Computed values

According to r2SCAN meta-GGA, Ni$_{2}$BeP (Fm-3m) has a unit-cell volume (16 atoms) of 154.2 Å³ and a volume per atom of 9.640 Å³.
According to SevenNet-l3i5 (machine-learned potential), Ru3Rh2NiAl6 (Immm) has a volume of the unit cell (Z = 2) of 320.0 Å³.
According to PBE+U, hafnium zirconate (Pmmn) has a unit cell volume of 137.8 Å³ and a number of atoms in the cell of 12.
According to r2SCAN meta-GGA, Na$_{2}$MnSnS$_{4}$ (P2/m) has a volume of the unit cell (Z = 1) of 161.8 Å³ and a volume per atom of 20.22 Å³.
According to r2SCAN+U, Ca$_{2}$CoZrO$_{6}$ (P2$_{1}$/c) has a unit-cell volume of 228.2 Å³ and a number of formula units Z of 2.
At the r2SCAN meta-GGA level, Sr$_{3}$BaS$_{4}$ (Cmmm) shows a cell volume of 464.4 Å³ and a number of formula units Z of 2.
At the DFT (PBE) level, Pb$_{2}$ZrRuO$_{6}$ (P4/mmm) shows a unit cell volume of 137.0 Å³ and a number of atoms in the cell of 10.
At the rVV10 level, HgTeSeS (C2/m) shows a unit-cell volume (Z = 4) of 439.1 Å³.